DFT results

[r2SCAN+rVV10] ordered Ba₀.₈Sr₀.₂Te (I4/mmm): formation energy relative to the convex hull = 11 meV per atom, cohesion energy = 4.42 eV per atom, mass density = 5.04 g/cm3, ΔHf (incl. SOC) = -2.081 eV per atom
[r2SCAN+rVV10] rock-salt lead polonide: formation energy relative to the convex hull = 0.0 meV per atom, cohesion energy = 3.11 eV per atom, mass density = 9.54 g/cm3, ΔHf (incl. SOC) = -0.203 eV per atom; vs observed: density 9.6 g/cm³ (halite)
[r2SCAN+U] V₆O₇F₅ (P1): formation energy relative to the convex hull = 29 meV per atom, mass density = 4.40 g/cm3
[r2SCAN+rVV10] K₂Cu₂ThSe₄ (C2/m): formation energy relative to the convex hull = 1 meV per atom, cohesion energy = 4.33 eV per atom, mass density = 5.50 g/cm3, ΔHf (incl. SOC) = -1.303 eV per atom
[r²SCAN] gadolinium iodate (P2₁/c): formation energy relative to the convex hull = 5 meV per atom, cohesion energy = 3.60 eV per atom, mass density = 5.56 g/cm3, ΔHf (incl. SOC) = -1.020 eV per atom; vs observed: density 5.7 g/cm³ (single crystal); Gd(IO3)3 (phase not stated): formation enthalpy -327 kcal/mol (298 K)
[r²SCAN] La₂SnS₅ (Pbam): formation energy relative to the convex hull = 0.0 meV per atom, cohesion energy = 5.02 eV per atom, mass density = 5.07 g/cm3, ΔHf (incl. SOC) = -1.782 eV per atom
[r²SCAN] CaZr₄O₉ (C2/m): formation energy relative to the convex hull = 102 meV per atom, cohesion energy = 7.19 eV per atom, mass density = 5.24 g/cm3
[r²SCAN] Ag3AsS4 (P-43n): formation energy relative to the convex hull = 34 meV per atom, cohesion energy = 3.03 eV per atom, mass density = 5.05 g/cm3